Computed values

DFT (r2SCAN) predicts that ScInO3 (space group P63cm, hexagonal) has a formation energy of -2.73 eV per atom. r²SCAN+rVV10 gives Ta3VSe8 (space group R-3m, rhombohedral) a modulus of rigidity of 21.7 GPa, a Young's modulus E of 54.3 GPa, a Poisson's ratio ν of 0.25, a density of 7.50 g/cm^3, a bulk modulus −V(∂P/∂V) of 32.8 GPa and a Ranganathan–Ostoja-Starzewski anisotropy index of 5.3. DFT (r2SCAN) gives Hf6FeZn2 (space group P-62m, hexagonal) an average Hf Bader charge of 0.83 e, an average Fe Bader charge of -2.08 e and an average Zn Bader charge of -1.44 e. DFT (r2SCAN) predicts that L12 TiIr3 (space group Pm-3m, cubic) has a magnetic moment of 0.00 Bohr magnetons per atom. r²SCAN0+SOC gives Ba2ZrTiO6 (space group Fm-3m, cubic) (+1.5% uniaxial strain parallel to [111]) a theoretical minimum vertical band gap of 4.855 eV. DFT (r2SCAN) gives SrMgRh2Ge2 (space group P4mm) a dip position in the reflection spectrum of 410 nm and a reflectance at the dip minimum of 40 %. r²SCAN+U+rVV10 predicts that Ni(BF4)2 (space group C2/c, monoclinic) has a vibrational free energy at 50 K of 84 meV per atom, a vibrational free energy at 100 K of 82 meV per atom, a vibrational free energy at 200 K of 72 meV per atom, a vibrational free energy at 298 K of 55 meV per atom, a vibrational free energy at 600 K of -30 meV per atom and a vibrational free energy at 1000 K of -195 meV per atom. DFT (r2SCAN) predicts that ThInH (space group Cmcm, orthorhombic) has a CIELAB lightness L* of 78, an a* value of -2, a b* value of 0.00 and a C* value in CIELAB color space of 2.